Simulation summary

Calculations on a self-localized electron in bismuthinite (Bi$_2$S$_3$) (space group Pnma) with r2SCAN+rVV10 (remark: no self-trapped carrier was found) yield a trapping energy E$_{trap}$ of 0.00 eV.
Calculations on CuCrZrS$_4$ (space group Cm) with DFT-r2SCAN yield a conduction-band density-of-states effective mass of 1.4 m0, an effective DOS N$_c$ (T = 300 K) of 4e+19 per cm³, an energy difference from the first conduction band to the next with the same spin of 0.09 eV, a hole effective mass of 1.4 m0, a density-of-states mass m$_d$* for holes of 1.4 m0 and an effective DOS N$_v$ (T = 300 K) of 4e+19 per cm³.
With DFT-r2SCAN, we obtain for Na$_2$LiIrO$_4$ (space group P2/m) a mean force-constant self-term for Na of 77 N/m, a mean force-constant self-term for Li of 47 N/m, a mean force-constant self-term for Ir of 668 N/m and a mean force-constant self-term for O of 208 N/m.
With r2SCAN+rVV10 with HSE06 band edges, we obtain for a vacant K site ($\mathrm{Va_{K}}$) in K$_2$ThSeS$_2$ (space group C2/m) (at (0, 0, 0) on Wyckoff site 2a, growth optimized to form this defect) (remark: further charges may be stable) a ΔH$_f$ (E$_F$ = E$_{VBM}$ + E$_g$/2) of 0.52 eV.
With r2SCAN+SOC, we obtain for Sc2PtGa3 (space group P3m1) a formation enthalpy of -0.89 eV atom⁻¹.
Calculations on interstitial H ($\mathrm{H_{i}}$) in K$_2$LiGaF$_6$ (space group Fm$\bar{3}$m) with DFT-HSE06 yield a transition level (+/−) above E$_v$ of 6.52 eV and a transition level (+/−) below E$_c$ of 2.51 eV.
Calculations on n-type conduction in rock-salt LaSb with HSE06 + SOC yield a 300 K Seebeck coefficient when doped to 1e+18 carriers per cubic centimeter of -11 μV/K, a 300 K Seebeck coefficient when doped to 1e+19 carriers per cubic centimeter of -11 μV/K, a 300 K Seebeck coefficient when doped to 1e+20 carriers per cubic centimeter of -13 μV/K and a 300 K Seebeck coefficient when doped to 1e+21 carriers per cubic centimeter of -17 μV/K.
With r2SCAN+rVV10, we obtain for Gd$_2$SnAt$_2$ (space group P$\bar{3}$m1) an E$_{hull}$ of 0.0 meV atom⁻¹, a calculated density of 7.57 g/cm³ and a formation enthalpy with spin-orbit coupling of -1.049 eV atom⁻¹.
With DFT-r2SCAN, we obtain for BaGeB$_2$Se$_6$ (space group P1) a highest lattice vibrational frequency of 637 1/cm, a maximum ω$_{LO}$(Γ) of 627 1/cm, a ⟨ω$_{ph}$⟩ of 229 1/cm, a θ$_D$ (from mean phonon frequency) of 438 K, a largest phonon DOS gap of 196 1/cm and a vibrational energy at 0 K of 42.5 meV atom⁻¹.
Calculations on Sr$_2$RuTaO$_6$ (space group Fm$\bar{3}$m) with DFT-r2SCAN yield a R(450 nm) of 29 %, a R(550 nm) of 18 %, a R(633 nm) of 15 % and a R(650 nm) of 15 %.
With r2SCAN+rVV10, we obtain for EuHI (space group P4/nmm) a magnetic moment at the Eu site of 6.71 μ_B and a magnetic moment at the I site of -0.03 μ_B.
Calculations on Mn$_3$CrO$_6$ (space group R$\bar{3}$) with r2SCAN+U yield a magnetic moment at the Mn site of 3.44 μ_B.
Calculations on MnCo$_4$Ga$_3$ (space group R$\bar{3}$m) with DFT-r2SCAN yield a magnetization M of 0.00 μB per atom.
With DFT-r2SCAN, we obtain for LaLu$_3$Pd$_2$ (space group P4/mmm) a maximum phonon frequency ω$_{max}$ at the Gamma point (no NAC) of 133 1/cm, a lowest optical phonon frequency of 44 1/cm and a frequency of La vibrating in phase with its periodic images of 63 1/cm.
Calculations on Tl$_3$V$_2$Cl$_9$ (space group Cm) with r2SCAN+U+rVV10 yield a V-site μ$_{spin}$ magnitude (incl. SOC) of 1.69 μ_B and a net spin moment μ$_S$ from a spin-orbit calculation of 2.00 μB per formula unit.
Calculations on Mg$_2$CuAu$_4$Sn (space group R$\bar{3}$m) with DFT-r2SCAN yield a V$_{zz}$(Mg) of 0.53 ×10²¹ V/m², a magnesium electric field gradient (EFG) asymmetry parameter of 0.00, a magnitude of C$_Q$(Mg) of 2.57 MHz, a highest-frequency Mg NQR line of 0.771 MHz, a V$_{zz}$(Cu) of -0.74 ×10²¹ V/m² and a copper electric field gradient (EFG) asymmetry parameter of 0.00.
With r2SCAN+rVV10, we obtain for Rb$_2$Pt(OH)$_6$ (space group P$\bar{3}$) a per-atom electron population of the occupied Rb(4p) states of 6.0, a normalized first moment of the occupied Rb 4p projected density of states about the VBM of -9.44 eV, a per-atom electron population of the occupied Pt(5d) states of 7.7, a normalized first moment of the occupied Pt 5d projected density of states about the VBM of -3.12 eV, a per-atom electron population of the occupied O(2p) states of 5.0 and a normalized first moment of the occupied O 2p projected density of states about the VBM of -3.50 eV.
With HSE03, we obtain for the Rh$_8$Ni(110) surface (space group I4/mmm) (5.6 Å thin film) (remark: doubtful: it includes the strain energy of another functional's geometry) a surface energy γ of 2.43 J m⁻².
Calculations on AgScV2O7 (space group C2) with DFT-r2SCAN yield a B$_0$ of 95 GPa.
With DFT-HSE06, we obtain for Li$_2$CdGeSe$_2$Te$_2$ (space group Fmm2) ((010)-plane biaxial strain: -1%) a softest optical mode frequency at q = 0 (negative if unstable) of 44.86 1/cm.
Calculations on La$_2$CuBi$_4$ (space group P$\bar{4}$m2) with DFT-r2SCAN yield a cell volume per atom of 30.1 Å^3/atom.
With r2SCAN+U+rVV10, we obtain for TiOBr (space group Pmmn) a T$_N$ of 11 K, a magnetic transition temperature from mean-field theory (MFT) of 42 K and a Weiss constant θ of -23 K.
Calculations on FePtPdNi (space group P2/m) with DFT-r2SCAN yield a formation enthalpy of -0.12 eV atom⁻¹.
With r2SCAN with independent particles and HSE06's gap, at long wavelengths, we obtain for MgInGaO4 (space group R3m) (gap: HSE06, wavelength: 589, thickness: 500) an independent-particle refractive index in the long-wavelength limit of 1.85 and a zero-frequency birefringence at the independent-particle level of 0.029.